Calculated properties

At the r2SCAN+rVV10 level, In4TiO4 [I-4] shows a volume of the unit cell (18 atoms) of 336.1 Å³.
According to r2SCAN+SOC, tetragonal Cd4MgS5 [I-4m2] has a unit cell volume of 496.0 Å³ and a number of formula units Z of 2.
According to r2SCAN, tetragonal Ca2PdGa7 [P-4m2] has a cell volume V (Z = 1) of 193.0 Å³.
According to HSE06, monoclinic LaNiAl [C2/m] has a unit cell volume of 250.4 Å³, a number of formula units Z of 4 and a volume per atom of 20.87 Å³.
At the r2SCAN level, tetragonal Hf4NiP [P4/mcc] shows a volume of the unit cell (12 atoms) of 213.6 Å³.
At the PBE level, hexagonal Ba2PtSi3 [P6/mmm] shows a cell volume V (12 atoms) of 308.4 Å³.
According to r2SCAN+rVV10, rhombohedral Zn2AsPSe6 [R3] has a volume of the unit cell (hexagonal axes) of 698.4 Å³ and a number of formula units Z of 3.
According to Stillinger-Weber (force field), orthorhombic Zn7S3Te4 [Imm2] has a unit-cell volume (28 atoms) of 690.5 Å³.
At the PBEsol level, monoclinic LiAg5Sc2Bi4 [C2/m] shows a cell volume (24 atoms) of 523.3 Å³.
According to revPBE, IrSe2 [Pnma] has a unit cell volume of 493.2 Å³ and a number of formula units Z of 8.
At the r2SCAN-L level, tetragonal Ni2RhAl [P4/mmm] shows a unit cell volume of 48.64 Å³ and a number of formula units Z of 1.
According to PBEsol, trigonal Zn6S5Se [P3m1] has a volume of the conventional unit cell of 236.9 Å³ and a number of formula units Z of 1.
According to r2SCAN, hexagonal Sr3CrN3 [P6_3/m] has a cell volume V of 273.6 Å³ and a number of atoms in the cell of 14.
At the rev-vdW-DF2 level, monoclinic BiAs2GaSe2Te4 [Pm] shows a unit cell volume (20 atoms) of 560.4 Å³.
According to HSE06, rhombohedral KBiSTe [R3m] has a volume of the conventional unit cell (hexagonal axes, 12 atoms) of 382.7 Å³ and a volume per atom of 31.89 Å³.
At the LDA level, rhombohedral PbSnSe2 [R3m] shows a volume of the conventional unit cell (hexagonal axes, 12 atoms) of 376.6 Å³ and a volume per atom of 31.39 Å³.